Ca₅Ba₃ (Cmmm) was studied in r2SCAN, where its mean atoms-in-molecules (AIM) basin volume for Ba equals 45.5 Å³ and its mean atoms-in-molecules (AIM) basin volume for Ca equals 54.6 Å³. Within r2SCAN, Ni2Cu3Al (Cmmm) is found to have a mean atoms-in-molecules (AIM) basin volume for Ni of 12.8 Å³, a mean atoms-in-molecules (AIM) basin volume for Cu of 12.2 Å³ and a mean atoms-in-molecules (AIM) basin volume for Al of 5.8 Å³. Within r²SCAN+rVV10, Sr4AsNTe (Cmcm) is found to have a mean atoms-in-molecules (AIM) basin volume for Sr of 20.4 Å³, a mean atoms-in-molecules (AIM) basin volume for As of 52.2 Å³, a mean atoms-in-molecules (AIM) basin volume for N of 19.5 Å³ and a mean atoms-in-molecules (AIM) basin volume for Te of 53.0 Å³. Within r2SCAN, Sr2PdZrO6 (P21/c) is found to have a mean atoms-in-molecules (AIM) basin volume for Sr of 16.0 Å³, a mean atoms-in-molecules (AIM) basin volume for Pd of 10.5 Å³, a mean atoms-in-molecules (AIM) basin volume for Zr of 9.7 Å³ and a mean atoms-in-molecules (AIM) basin volume for O of 12.9 Å³. Within r²SCAN+rVV10, NbTe₃ (Cmcm) is found to have a mean atoms-in-molecules (AIM) basin volume for Nb of 15.4 Å³ and a mean atoms-in-molecules (AIM) basin volume for Te of 31.7 Å³. CrPb₂SrCl₈ (P2/m) was studied in r²SCAN+U+rVV10, where its mean atoms-in-molecules (AIM) basin volume for Sr equals 19.6 Å³, its mean atoms-in-molecules (AIM) basin volume for Pb equals 24.1 Å³, its mean atoms-in-molecules (AIM) basin volume for Cr equals 11.8 Å³ and its mean atoms-in-molecules (AIM) basin volume for Cl equals 33.2 Å³. IrCs₃Cl₇ (P4/mbm) was studied in r²SCAN+rVV10, where its mean atoms-in-molecules (AIM) basin volume for Cs equals 37.8 Å³, its mean atoms-in-molecules (AIM) basin volume for Ir equals 13.9 Å³ and its mean atoms-in-molecules (AIM) basin volume for Cl equals 30.9 Å³. Within r2SCAN, Mg5TaPt6 (Cmmm) is found to have a mean atoms-in-molecules (AIM) basin volume for Mg of 5.2 Å³, a mean atoms-in-molecules (AIM) basin volume for Ta of 12.5 Å³ and a mean atoms-in-molecules (AIM) basin volume for Pt of 25.4 Å³. ZnAgK₂Br₅ (Cmc2₁) was studied in r²SCAN+rVV10, where its mean atoms-in-molecules (AIM) basin volume for K equals 20.9 Å³, its mean atoms-in-molecules (AIM) basin volume for Ag equals 21.3 Å³, its mean atoms-in-molecules (AIM) basin volume for Zn equals 13.5 Å³ and its mean atoms-in-molecules (AIM) basin volume for Br equals 36.9 Å³. In₂CoMg₆ (P-62m) was studied in r2SCAN, where its mean atoms-in-molecules (AIM) basin volume for Mg equals 8.1 Å³, its mean atoms-in-molecules (AIM) basin volume for Co equals 46.9 Å³ and its mean atoms-in-molecules (AIM) basin volume for In equals 45.4 Å³. YbBaAsBr (R3m) was studied in r²SCAN+rVV10, where its mean atoms-in-molecules (AIM) basin volume for Ba equals 28.9 Å³, its mean atoms-in-molecules (AIM) basin volume for Yb equals 18.6 Å³, its mean atoms-in-molecules (AIM) basin volume for As equals 39.8 Å³ and its mean atoms-in-molecules (AIM) basin volume for Br equals 38.5 Å³. Within r²SCAN+rVV10, C₆H₅N₃O₂ (P2₁2₁2₁) is found to have a mean atoms-in-molecules (AIM) basin volume for C of 10.5 Å³, a mean atoms-in-molecules (AIM) basin volume for H of 5.6 Å³, a mean atoms-in-molecules (AIM) basin volume for O of 16.9 Å³ and a mean atoms-in-molecules (AIM) basin volume for N of 8.9 Å³. Within r2SCAN, Cu₃Sc₂Si (P6₃/mmc) is found to have a mean atoms-in-molecules (AIM) basin volume for Sc of 11.2 Å³, a mean atoms-in-molecules (AIM) basin volume for Cu of 15.8 Å³ and a mean atoms-in-molecules (AIM) basin volume for Si of 18.3 Å³. Within r2SCAN, NiNb₂S₄ (Pnnm) is found to have a mean atoms-in-molecules (AIM) basin volume for Ni of 10.1 Å³, a mean atoms-in-molecules (AIM) basin volume for Nb of 13.2 Å³ and a mean atoms-in-molecules (AIM) basin volume for S of 20.0 Å³. CaRh2Ga3 (Cmcm) was studied in r2SCAN, where its mean atoms-in-molecules (AIM) basin volume for Ca equals 14.7 Å³, its mean atoms-in-molecules (AIM) basin volume for Rh equals 20.7 Å³ and its mean atoms-in-molecules (AIM) basin volume for Ga equals 16.9 Å³. SnGa₅Zn₂ (Immm) was studied in r2SCAN, where its mean atoms-in-molecules (AIM) basin volume for Zn equals 15.7 Å³, its mean atoms-in-molecules (AIM) basin volume for Ga equals 18.1 Å³ and its mean atoms-in-molecules (AIM) basin volume for Sn equals 26.0 Å³. Within r2SCAN, IrCr₃Nb₂ (P6₃/mmc) is found to have a mean atoms-in-molecules (AIM) basin volume for Nb of 14.8 Å³, a mean atoms-in-molecules (AIM) basin volume for Cr of 12.2 Å³ and a mean atoms-in-molecules (AIM) basin volume for Ir of 21.5 Å³. Ga₃Ir₂Ba₃ (Cmcm) was studied in r2SCAN, where its mean atoms-in-molecules (AIM) basin volume for Ba equals 29.1 Å³, its mean atoms-in-molecules (AIM) basin volume for Ir equals 29.4 Å³ and its mean atoms-in-molecules (AIM) basin volume for Ga equals 23.4 Å³. Y2MnIr3Ge4 (P-4m2) was studied in r2SCAN, where its mean atoms-in-molecules (AIM) basin volume for Y equals 15.3 Å³, its mean atoms-in-molecules (AIM) basin volume for Mn equals 13.1 Å³, its mean atoms-in-molecules (AIM) basin volume for Ir equals 23.6 Å³ and its mean atoms-in-molecules (AIM) basin volume for Ge equals 16.1 Å³. Within r²SCAN+rVV10, SnLiN (C2/m) is found to have a mean atoms-in-molecules (AIM) basin volume for Li of 3.4 Å³, a mean atoms-in-molecules (AIM) basin volume for Sn of 23.9 Å³ and a mean atoms-in-molecules (AIM) basin volume for N of 16.5 Å³. Within r²SCAN+rVV10, Al₅AgSe₈ (P-42m) is found to have a mean atoms-in-molecules (AIM) basin volume for Ag of 23.2 Å³, a mean atoms-in-molecules (AIM) basin volume for Al of 6.4 Å³ and a mean atoms-in-molecules (AIM) basin volume for Se of 35.9 Å³. Within r2SCAN, Cd₇MgO₈ (P3m1) is found to have a mean atoms-in-molecules (AIM) basin volume for Mg of 5.3 Å³, a mean atoms-in-molecules (AIM) basin volume for Cd of 17.4 Å³ and a mean atoms-in-molecules (AIM) basin volume for O of 15.4 Å³. Sn₅IrSr (P4/mmm) was studied in r2SCAN, where its mean atoms-in-molecules (AIM) basin volume for Sr equals 18.2 Å³, its mean atoms-in-molecules (AIM) basin volume for Ir equals 24.3 Å³ and its mean atoms-in-molecules (AIM) basin volume for Sn equals 26.7 Å³. Within r2SCAN, BaCaC₂O₆ (C2/c) is found to have a mean atoms-in-molecules (AIM) basin volume for Ba of 23.6 Å³, a mean atoms-in-molecules (AIM) basin volume for Ca of 11.9 Å³, a mean atoms-in-molecules (AIM) basin volume for C of 3.2 Å³ and a mean atoms-in-molecules (AIM) basin volume for O of 15.4 Å³. ZnAuRhMg (F-43m) was studied in r2SCAN, where its mean atoms-in-molecules (AIM) basin volume for Mg equals 5.1 Å³, its mean atoms-in-molecules (AIM) basin volume for Rh equals 20.2 Å³, its mean atoms-in-molecules (AIM) basin volume for Au equals 22.7 Å³ and its mean atoms-in-molecules (AIM) basin volume for Zn equals 11.7 Å³. Within r2SCAN, Sc₂O₂S (P-3m1) is found to have a mean atoms-in-molecules (AIM) basin volume for Sc of 8.9 Å³, a mean atoms-in-molecules (AIM) basin volume for O of 12.9 Å³ and a mean atoms-in-molecules (AIM) basin volume for S of 23.9 Å³. Within r²SCAN+U, CuMn4O8 (C2/m) is found to have a mean atoms-in-molecules (AIM) basin volume for Cu of 10.7 Å³, a mean atoms-in-molecules (AIM) basin volume for Mn of 7.8 Å³ and a mean atoms-in-molecules (AIM) basin volume for O of 13.7 Å³. Within r²SCAN+rVV10, C2H6N2O (P21/c) is found to have a mean atoms-in-molecules (AIM) basin volume for C of 6.3 Å³, a mean atoms-in-molecules (AIM) basin volume for H of 4.5 Å³, a mean atoms-in-molecules (AIM) basin volume for O of 15.5 Å³ and a mean atoms-in-molecules (AIM) basin volume for N of 14.5 Å³. Within r²SCAN+rVV10, C₂₀H₃₄N₄O₈Pd (P-1) is found to have a mean atoms-in-molecules (AIM) basin volume for N of 8.7 Å³, a mean atoms-in-molecules (AIM) basin volume for H of 6.3 Å³, a mean atoms-in-molecules (AIM) basin volume for Pd of 16.6 Å³, a mean atoms-in-molecules (AIM) basin volume for C of 7.7 Å³ and a mean atoms-in-molecules (AIM) basin volume for O of 15.4 Å³. Within r2SCAN, Zn₂Cu₂Hf (Pmmn) is found to have a mean atoms-in-molecules (AIM) basin volume for Hf of 14.9 Å³, a mean atoms-in-molecules (AIM) basin volume for Cu of 14.6 Å³ and a mean atoms-in-molecules (AIM) basin volume for Zn of 14.4 Å³. Within r²SCAN+rVV10, Bi₈Ag₃Ca₄ (P-4m2) is found to have a mean atoms-in-molecules (AIM) basin volume for Ca of 14.9 Å³, a mean atoms-in-molecules (AIM) basin volume for Ag of 23.4 Å³ and a mean atoms-in-molecules (AIM) basin volume for Bi of 36.1 Å³. Zn₅Ag₇Sr (Imm2) was studied in r2SCAN, where its mean atoms-in-molecules (AIM) basin volume for Sr equals 18.1 Å³, its mean atoms-in-molecules (AIM) basin volume for Ag equals 19.4 Å³ and its mean atoms-in-molecules (AIM) basin volume for Zn equals 14.8 Å³.